SrMg3Ag9 (C2/m) / r²SCAN / atomic volume: 19.6 Å³/atom
MgTlO6I (P312), at 16 GPa / MACE-MPA-0 (machine-learned potential) / atomic volume: 11.4 Å³/atom